r²SCAN+rVV10 run on Rb₂AlBr₅ (I4mm) finished: formation energy = -1.65 eV/atom
r²SCAN run on YHf₂N₃ (I4/mmm) finished: compression modulus = 238 GPa